Simulation summary

r²SCAN+rVV10 and r²SCAN gives HgIn2Se4 (space group I-4) an electron Fröhlich coupling constant of 0.476, a polaronic binding energy of a conduction electron of 9.1 meV, an electron-polaron mass m_pol of 0.12 m_0, a Fröhlich polaron coupling constant for holes of 1.02, a hole-polaron binding energy E_b of 20 meV and an effective mass of the hole polaron of 0.64 m_0.
r²SCAN predicts that CrN2 (space group P-6m2) has an electron Fröhlich coupling constant of 0.011, a polaronic binding energy of a conduction electron of 0.89 meV, an electron-polaron mass m_pol of 1.1 m_0, a Fröhlich polaron coupling constant for holes of 0.008, a hole-polaron binding energy E_b of 0.67 meV and an effective mass of the hole polaron of 0.64 m_0.
r²SCAN gives β-sodium metaaluminate an electron Fröhlich coupling constant of 2.09, a polaronic binding energy of a conduction electron of 151 meV, an electron-polaron mass m_pol of 0.65 m_0, a Fröhlich polaron coupling constant for holes of 6.69 and an average LO phonon energy of 70 meV.
r²SCAN gives KGaCr2O8 (space group C2/m) an electron Fröhlich coupling constant of 5.56, a Fröhlich polaron coupling constant for holes of 5.40, a hole-polaron binding energy E_b of 286 meV and an average LO phonon energy of 50 meV.
r²SCAN predicts that KYW (space group C2/c) has an electron Fröhlich coupling constant of 5.37, a polaronic binding energy of a conduction electron of 377 meV, a Fröhlich polaron coupling constant for holes of 7.37 and an average LO phonon energy of 65 meV.
r²SCAN gives BaIn2O4 (space group Pnma) an electron Fröhlich coupling constant of 1.22, a polaronic binding energy of a conduction electron of 77 meV, an electron-polaron mass m_pol of 0.34 m_0 and an average LO phonon energy of 62 meV.
r²SCAN+rVV10 and r²SCAN predicts that TeS2 (space group C2) has an electron Fröhlich coupling constant of 0.395, a polaronic binding energy of a conduction electron of 9.0 meV, an electron-polaron mass m_pol of 0.82 m_0, a Fröhlich polaron coupling constant for holes of 0.365, a hole-polaron binding energy E_b of 8.4 meV and an effective mass of the hole polaron of 0.50 m_0.
r²SCAN gives Na4SnO3 (space group Cc) an electron Fröhlich coupling constant of 4.21, a polaronic binding energy of a conduction electron of 185 meV, a Fröhlich polaron coupling constant for holes of 4.49, a hole-polaron binding energy E_b of 200 meV and an average LO phonon energy of 41 meV.